Simulation summary

Formula	Symmetry	Case	Method	Result	experiment
In2Ca3N4	Pnnm	-	a learned potential, harmonic, at constant volume, on a structure that the potential relaxed and DFT didn't	MLIP harmonic CV(298 K) 186.3 J/(mol K)	-
OsSbS	P21/c	-	r2SCAN, harmonic, at constant volume	harmonic heat capacity at 298 K by r2SCAN 66.9 J/(mol K)	-
NbO	Pm-3m	-	PBEsol with the coupling to phonons	Sommerfeld coefficient 2.66 mJ/(mol K²)	Sommerfeld coefficient = 2.48 mJ/(mol K²) (ordered defect NaCl)
Ca2SrNSb	P4/mmm	-	PBEsol	linear CTE α_avg (300 K) 12.99 10⁻⁶/K; mode-averaged Grüneisen parameter at T = 300 K 1.405; molar heat capacity at constant pressure and 300 K 117.10 J/(mol K); entropy at 298.15 K 167.30 J/(mol K)	-
Be3As2	I-42d	-	r2SCAN, harmonic, at constant volume	harmonic heat capacity at 298 K by r2SCAN 100.5 J/(mol K)	-
Al4Sr	Fmmm	-	PBEsol	linear CTE α_avg (300 K) 15.00 10⁻⁶/K; mode-averaged Grüneisen parameter at T = 300 K 1.451; molar heat capacity at constant pressure and 300 K 117.00 J/(mol K); entropy at 298.15 K 148.10 J/(mol K)	-
CdBaSbH	P4/nmm	-	r2SCAN+rVV10, harmonic	r²SCAN-calculated S_vib at 298 K 146.8 J/(mol K); r2SCAN frequency of the softest cell-doubling mode (imaginary shown as negative) 31 cm-1; highest zone-centre mode frequency from r²SCAN, neglecting LO–TO splitting 766 cm-1; ⟨ωph⟩ (r2SCAN) 257 cm-1; r2SCAN-calculated energy of zero-point motion 47.8 meV/atom; r2SCAN ratio of the top to the bottom of the first phonon gap (1 if gapless) 4.21	-
Al4RhNi3	Im-3m	-	PBEsol	linear CTE α_avg (300 K) 11.31 10⁻⁶/K; mode-averaged Grüneisen parameter at T = 300 K 1.989; molar heat capacity at constant pressure and 300 K 185.04 J/(mol K); entropy at 298.15 K 211.52 J/(mol K)	-
Y2C2HCl	Cm	-	r2SCAN+rVV10, harmonic	r2SCAN ratio of the top to the bottom of the first phonon gap (1 if gapless) 1.03; r2SCAN-calculated energy of zero-point motion 78.4 meV/atom; r²SCAN-calculated S_vib at 298 K 127.2 J/(mol K)	-
SnRuZr	P-62m	element: Sn	PBEsol, harmonic	ratio of upper to lower edge frequency of the lowest phonon band gap (PBEsol, 1 if no gap) 1; PBEsol zero-point energy 28.2 meV/atom; vibrational entropy at 298 K (PBEsol) 105.0 J/(mol K); average Sn vibrational frequency (PBEsol) 151 cm-1; PBEsol average force constant of tin 178 N/m; single-axis r.m.s. vibration amplitude of tin at 0 K calculated with the PBEsol functional 0.0336 Å	-
wurtzite BeO	P63mc	at 12 GPa	PET-OMAD-S (machine-learned potential)	entropy at 298.15 K 13.706 J/(mol K)	BeO (bromellite, P63mc) at ambient pressure: standard entropy = 3.37 cal/(mol K) (298 K)
Ag5Pd2Nd	I4/mmm	-	PBEsol, harmonic	ratio of upper to lower edge frequency of the lowest phonon band gap (PBEsol, 1 if no gap) 1; PBEsol zero-point energy 21.5 meV/atom; vibrational entropy at 298 K (PBEsol) 329.6 J/(mol K)	-
Cu4SrP3	P4/mmm	-	a learned potential, harmonic, on a structure that the potential relaxed and DFT didn't	ω_upper/ω_lower of the lowest phonon gap (MLIP, 1 if none) 1.12; vibrational zero-point energy calculated with a machine learning force field 33.6 meV/atom; vibrational contribution to the entropy at T = 298 K (ML potential) 262.4 J/(mol K)	-
PtGeS	R3	-	PBEsol, harmonic, at constant volume	constant-volume heat capacity at 298 K (PBEsol, harmonic approximation) 67.2 J/(mol K)	-
ZnCdPt2	P4/mmm	-	PET-MAD, harmonic, at constant volume, on a structure that the potential relaxed and DFT didn't	MLIP harmonic CV(298 K) 96.4 J/(mol K)	-
GaBaGeH	P3m1	-	PET-OMAD-S (machine-learned potential)	wavenumber of the lowest-lying optical phonon at the Brillouin zone centre (negative if imaginary) 97.20 cm-1; linear CTE α_avg (300 K) 19.81 10⁻⁶/K; linear thermal expansion coefficient perpendicular to the c axis at 300 K 8.141 10⁻⁶/K; linear thermal expansivity along c at 300 K 43.15 10⁻⁶/K; mode-averaged Grüneisen parameter at T = 300 K 1.646; molar heat capacity at constant pressure and 300 K 80.52 J/(mol K)	-
Cd2SrSi2	I4/mmm	-	PBEsol, quasi-harmonic to first order, at constant pressure	PBEsol specific heat at constant pressure at 300 K 122.0 J/(mol K)	-
argutite (GeO2)	-	external pressure of 4 GPa	PBEsol	entropy at 298.15 K 41.91 J/(mol K)	GeO2 (tetragonal, P42/mnm) at ambient pressure: standard entropy = 39.71 J/(mol K) (298 K)
MoSi2-type CuHf2	I4/mmm	-	PBEsol	wavenumber of the lowest-lying optical phonon at the Brillouin zone centre (negative if imaginary) 125.9 cm-1; linear CTE α_avg (300 K) 8.493 10⁻⁶/K; mode-averaged Grüneisen parameter at T = 300 K 1.473; molar heat capacity at constant pressure and 300 K 74.64 J/(mol K); entropy at 298.15 K 123.30 J/(mol K)	-
SnZnDy	P6_3/mmc	-	a learned potential, quasi-harmonic to first order, at constant pressure, on a structure that the potential relaxed and DFT didn't	Cp at 300 K (MLIP) 73.5 J/(mol K)	-
rock-salt RbI	Fm-3m	-	PBE	linear CTE α_avg (300 K) 46.29 10⁻⁶/K; mode-averaged Grüneisen parameter at T = 300 K 1.666; molar heat capacity at constant pressure and 300 K 53.04 J/(mol K); entropy at 298.15 K 121.82 J/(mol K)	linear thermal expansion coefficient = 39 10⁻⁶/K (rocksalt, 293 K), Grüneisen parameter = 1.487 (rock salt, single crystal, 295 K), heat capacity = 52.5 J/(mol K) (B1, 298.15 K), standard entropy = 118 J/(mol K) (cubic, 298 K)
Ca4KB3O9	Amm2	-	a learned potential, harmonic, on a structure that the potential relaxed and DFT didn't	ω_upper/ω_lower of the lowest phonon gap (MLIP, 1 if none) 1.25; vibrational zero-point energy calculated with a machine learning force field 87.0 meV/atom; vibrational contribution to the entropy at T = 298 K (ML potential) 313 J/(mol K)	-
ZnCdO2	P3m1	-	PET-OMAD-S (machine-learned potential)	entropy at 298.15 K 107.12 J/(mol K)	-
BeFe2(TeO3)4	I-42d	-	a learned potential, quasi-harmonic to first order, at constant pressure, on a structure that the potential relaxed and DFT didn't	Cp at 300 K (MLIP) 355 J/(mol K)	-